Computed values

[r²SCAN] Sr2Ir4InSn3 (P-4m2, No. 115): interband ε2 (0.5 eV) = 62, interband ε2 (0.75 eV) = 53, interband ε2 (1 eV) = 36, interband ε2 (1.25 eV) = 26, interband ε2 (1.5 eV) = 22, interband ε2 (2 eV) = 17
[r²SCAN] Y2Pd3Al5 (Ibam, No. 72): interband ε2 (0.5 eV) = 65, interband ε2 (0.75 eV) = 56, interband ε2 (1 eV) = 47, interband ε2 (1.25 eV) = 29, interband ε2 (1.5 eV) = 21, interband ε2 (2 eV) = 14
[r²SCAN] BiZrSi2O8 (I-4m2, No. 119): interband ε2 (0.5 eV) = 0.00, interband ε2 (0.75 eV) = 0.00, interband ε2 (1 eV) = 0.00, interband ε2 (1.25 eV) = 0.02, interband ε2 (1.5 eV) = 0.33, interband ε2 (2 eV) = 0.99
[r²SCAN] Mg4Rh3Ag (R-3m): interband ε2 (3 eV) = 8.1, interband ε2 (5 eV) = 3.7
[r²SCAN] Sr2PtZn3 (Fmmm, No. 69): interband ε2 (0.5 eV) = 87, interband ε2 (0.75 eV) = 33, interband ε2 (1 eV) = 15, interband ε2 (1.25 eV) = 13, interband ε2 (1.5 eV) = 17, interband ε2 (2 eV) = 8.6
[r²SCAN] Ti2Rh5Ir (Pbam, No. 55): interband ε2 (0.5 eV) = 42, interband ε2 (0.75 eV) = 36, interband ε2 (1 eV) = 52, interband ε2 (1.25 eV) = 43, interband ε2 (1.5 eV) = 41, interband ε2 (2 eV) = 44
[r²SCAN] Ba2AlGe3 (Pmm2, No. 25): interband ε2 (3 eV) = 10, interband ε2 (5 eV) = 6.9
[r²SCAN] Zr2CuGeSi3 (Cmcm, No. 63): interband ε2 (3 eV) = 18, interband ε2 (5 eV) = 13
[r2SCAN+U] NiIrO4 (Cmmm, No. 65): interband ε2 (0.5 eV) = 7.2, interband ε2 (0.75 eV) = 15, interband ε2 (1 eV) = 15, interband ε2 (1.25 eV) = 11, interband ε2 (1.5 eV) = 12, interband ε2 (2 eV) = 13
[r²SCAN] SrGa4Al2 (Immm): interband ε2 (3 eV) = 21, interband ε2 (5 eV) = 6.0
[r²SCAN] SrCu2In3 (P6/mmm): interband ε2 (3 eV) = 10, interband ε2 (5 eV) = 4.8
[r²SCAN] Sc3PdGa3Ge2 (P-62m, No. 189): interband ε2 (0.5 eV) = 38, interband ε2 (0.75 eV) = 17, interband ε2 (1 eV) = 26, interband ε2 (1.25 eV) = 23, interband ε2 (1.5 eV) = 22, interband ε2 (2 eV) = 25
[r²SCAN] Y4ScS5 (I4/mmm, No. 139): interband ε2 (3 eV) = 1.1, interband ε2 (5 eV) = 3.4
[r²SCAN] CaRh6SiSb3 (P-6m2, No. 187): interband ε2 (0.5 eV) = 36, interband ε2 (0.75 eV) = 29, interband ε2 (1 eV) = 22, interband ε2 (1.25 eV) = 26, interband ε2 (1.5 eV) = 25, interband ε2 (2 eV) = 19
[r²SCAN] YCu6O8Cl (Fm-3m, No. 225): interband ε2 (3 eV) = 4.9, interband ε2 (5 eV) = 1.9
[r²SCAN] CeTiGe (I4/mmm, No. 139): interband ε2 (3 eV) = 13, interband ε2 (5 eV) = 9.0
[r²SCAN] ZrNiAl (Pnma, No. 62): interband ε2 (0.5 eV) = 62, interband ε2 (0.75 eV) = 52, interband ε2 (1 eV) = 45, interband ε2 (1.25 eV) = 29, interband ε2 (1.5 eV) = 24, interband ε2 (2 eV) = 16
[r²SCAN] Zr5S8 (C2/m, No. 12): interband ε2 (0.5 eV) = 17, interband ε2 (0.75 eV) = 16, interband ε2 (1 eV) = 14, interband ε2 (1.25 eV) = 13, interband ε2 (1.5 eV) = 7.6, interband ε2 (2 eV) = 3.3
[r²SCAN] Ce2Rh6H (Fm-3m, No. 225): interband ε2 (0.5 eV) = 21, interband ε2 (0.75 eV) = 39, interband ε2 (1 eV) = 36, interband ε2 (1.25 eV) = 33, interband ε2 (1.5 eV) = 41, interband ε2 (2 eV) = 16
[r²SCAN] Ca2Ir3Ge4 (Cmce, No. 64): interband ε2 (3 eV) = 10, interband ε2 (5 eV) = 9.3
[r²SCAN] Y3CBiN (P-3m1): interband ε2 (0.5 eV) = 19, interband ε2 (0.75 eV) = 32, interband ε2 (1 eV) = 26, interband ε2 (1.25 eV) = 16, interband ε2 (1.5 eV) = 11, interband ε2 (2 eV) = 11
[r²SCAN] Hf4Co7Si6 (Im-3m, No. 229): interband ε2 (0.5 eV) = 2.2, interband ε2 (0.75 eV) = 2.3, interband ε2 (1 eV) = 25, interband ε2 (1.25 eV) = 22, interband ε2 (1.5 eV) = 40, interband ε2 (2 eV) = 28
[r²SCAN] HfRh5Zn4 (P4/mmm, No. 123): interband ε2 (0.5 eV) = 53, interband ε2 (0.75 eV) = 36, interband ε2 (1 eV) = 23, interband ε2 (1.25 eV) = 19, interband ε2 (1.5 eV) = 19, interband ε2 (2 eV) = 16
[r²SCAN] Y2FeRh4B4 (Fmmm, No. 69): interband ε2 (3 eV) = 12, interband ε2 (5 eV) = 8.7
[r²SCAN] RuGa (C2/m, No. 12): interband ε2 (0.5 eV) = 65, interband ε2 (0.75 eV) = 52, interband ε2 (1 eV) = 36, interband ε2 (1.25 eV) = 33, interband ε2 (1.5 eV) = 33, interband ε2 (2 eV) = 26
[r²SCAN] TaNb2Ge (I-4, No. 82): interband ε2 (0.5 eV) = 87, interband ε2 (0.75 eV) = 55, interband ε2 (1 eV) = 49, interband ε2 (1.25 eV) = 35, interband ε2 (1.5 eV) = 32, interband ε2 (2 eV) = 24
[r²SCAN] CoNi2Rh (I4/mmm, No. 139): interband ε2 (3 eV) = 16, interband ε2 (5 eV) = 4.8
[r²SCAN] CaRh2GaGe (I4mm, No. 107): interband ε2 (3 eV) = 11, interband ε2 (5 eV) = 5.1
[r²SCAN] Sr3Au4Ge4 (Immm, No. 71): interband ε2 (3 eV) = 6.4, interband ε2 (5 eV) = 6.5
[r²SCAN] VMo2Al (Ama2): interband ε2 (0.5 eV) = 90, interband ε2 (0.75 eV) = 72, interband ε2 (1 eV) = 60, interband ε2 (1.25 eV) = 47, interband ε2 (1.5 eV) = 37, interband ε2 (2 eV) = 30
[r²SCAN] Mg2ScTa3N6 (C2/m, No. 12): interband ε2 (3 eV) = 6.7, interband ε2 (5 eV) = 2.8
[r²SCAN] Ca2CuZn4Ga3 (P-4m2, No. 115): interband ε2 (3 eV) = 10, interband ε2 (5 eV) = 5.8